Within r2SCAN, Bi4 Ir6 O19 in I23 is found to have a volume of the unit cell of 727.9 Å³, a number of atoms in the cell of 58 and a volume per atom of 12.55 Å³.
Within HSE06, K2TlInTe4 in I-4 is found to have a volume of the unit cell of 679.4 Å³, a number of atoms in the cell of 16 and a volume per atom of 42.46 Å³.
Cd2 S3 Zn1 in C2 was studied in r2SCAN, where its volume of the unit cell (Z = 4) equals 558.1 Å³.
Within HSE06, ordered LaHf0.5Zr0.5Ge in C2/m is found to have a volume of the unit cell (12 atoms) of 305.8 Å³.
CoCuBi in F-43m was studied in LDA (remark: doubtful), where its volume of the unit cell (12 atoms) equals 206.7 Å³.
ordered Hf0.5Zr0.5O2 in P2/c was studied in PBEsol, where its volume of the unit cell (12 atoms) equals 168.7 Å³.
cubic BZO was studied in r2SCAN, where its volume of the unit cell (5 atoms) equals 74.40 Å³.
Within rVV10, EuMnO3 in Pnma is found to have a volume of the unit cell of 229.8 Å³, a number of formula units Z of 4 and a volume per atom of 11.49 Å³.
Mg2 O4 Sn1 Zn1 in P2/m was studied in TM, where its volume of the unit cell (Z = 1) equals 90.70 Å³.
Within r2SCAN, As3 Ge1 Zn2 in Cm is found to have a volume of the unit cell of 267.6 Å³, a number of formula units Z of 2 and a volume per atom of 22.30 Å³.
Within LDA, Nb1 Ti3 in I4/mmm is found to have a volume of the unit cell of 129.8 Å³ and a number of formula units Z of 2.
CB4Cl6O in R3m was studied in LDA, where its volume of the unit cell (hexagonal axes) equals 696.1 Å³, its number of formula units Z equals 3 and its volume per atom equals 19.34 Å³.
Within r2SCAN, O5 W3 in C2/m is found to have a volume of the unit cell of 418.9 Å³, a number of atoms in the cell of 32 and a volume per atom of 13.09 Å³.
cubic nickel diarsenide was studied in LDA, where its volume of the unit cell (Z = 4) equals 181.3 Å³.
C1 Hf1 N1 Zr1 in P3m1 was studied in r2SCAN+rVV10, where its volume of the unit cell equals 48.97 Å³ and its number of formula units Z equals 1.
Within r2SCAN, F6 Pb1 Ti1 in F-43m is found to have a volume of the unit cell (32 atoms) of 485.8 Å³.
Within PBEsol, In7As3Sb4 in R3m is found to have a volume of the unit cell (hexagonal axes, 42 atoms) of 1336 Å³.
RhIn2 in Fm-3m was studied in OFR2, where its volume of the unit cell (12 atoms) equals 249.4 Å³ and its volume per atom equals 20.79 Å³.
Mn2 Sc1 Si2 in I4/mmm was studied in HSE06 (remark: doubtful), where its volume of the unit cell equals 166.6 Å³ and its number of formula units Z equals 2.
ZrGeSi2O8 in P3m1 was studied in PET-OMat-S (machine-learned potential), where its volume of the unit cell equals 256.1 Å³, its number of formula units Z equals 1 and its volume per atom equals 21.34 Å³.
C1 N3 Nb1 Zr3 in Pmm2 was studied in r2SCAN, where its volume of the unit cell equals 95.48 Å³ and its number of formula units Z equals 1.
VTa2B2 in P4/mbm was studied in r2SCAN, where its volume of the unit cell (10 atoms) equals 116.2 Å³ and its volume per atom equals 11.62 Å³.
TaPbSeS in P31m was studied in LDA, where its volume of the unit cell equals 263.3 Å³ and its number of atoms in the cell equals 12.
Au1 In2 in P63/mmc was studied in PET-OMAD-S (machine-learned potential), where its volume of the unit cell equals 134.9 Å³ and its number of atoms in the cell equals 6.